First-principles data

melt-quenched amorphous 57Bi2O3·29.9Al2O3·13.1GeO2 by r2SCAN+rVV10 (remark: a learned potential made the glass; this method failed its lab check; its conductivities tend to be low) → κ_AF at room temperature 0.516 W m-1 K-1, 300 K thermal diffusivity 0.252 mm²/s
melt-quenched amorphous Ge41Sb25Se34 by r2SCAN+rVV10 (remark: a learned potential made the glass; this method failed its lab check; its conductivities tend to be low) → κ_AF at room temperature 0.179 W m-1 K-1, 300 K thermal diffusivity 0.125 mm²/s
melt-quenched amorphous Si0.84Ba0.06B0.05La0.05O1.328N0.375 by r2SCAN+rVV10 (remark: a learned potential made the glass; this method failed its lab check; its conductivities tend to be low) → κ_AF at room temperature 0.794 W m-1 K-1, 300 K thermal diffusivity 0.448 mm²/s
amorphous Si12Se88 by r2SCAN+rVV10 (remark: a learned potential made the glass; this method failed its lab check; its conductivities tend to be low) → κ_AF at room temperature 0.129 W m-1 K-1, 300 K thermal diffusivity 0.104 mm²/s
melt-quenched amorphous 56.5SiO2·30.5SrO·13Al2O3 by r2SCAN+rVV10 (remark: a learned potential made the glass; this method failed its lab check; its conductivities tend to be low) → κ_AF at room temperature 0.748 W m-1 K-1, 300 K thermal diffusivity 0.386 mm²/s
melt-quenched amorphous 35.1Ta2O5·37.8SiO2·27HfO2 by r2SCAN+rVV10 (remark: a learned potential made the glass; this method failed its lab check; its conductivities tend to be low) → κ_AF at room temperature 0.618 W m-1 K-1, 300 K thermal diffusivity 0.295 mm²/s
melt-quenched amorphous (Ga2O3)0.281(ZnO)0.561(In2O3)0.158 by r2SCAN+rVV10 (remark: a learned potential made the glass; this method failed its lab check; its conductivities tend to be low) → κ_AF at room temperature 0.774 W m-1 K-1, 300 K thermal diffusivity 0.301 mm²/s
melt-quenched amorphous 27.1Al2O3·23.3Na2O·25.6SiO2·24.1ZrO2 by r2SCAN+rVV10 (remark: a learned potential made the glass; this method failed its lab check; its conductivities tend to be low) → κ_AF at room temperature 0.864 W m-1 K-1, 300 K thermal diffusivity 0.395 mm²/s